r²SCAN gives the monoclinic Sc₄GeAs₂Se (101̄) surface (space group P2/m) (terminated by Sc₂GeAs over Sc₂AsSe and, on the other side, terminated by Sc₂AsSe over Sc₂GeAs) an average surface energy of 0.73 J/m^2 and a mean direction-averaged surface stress (tensile positive) of 1.7 N/m.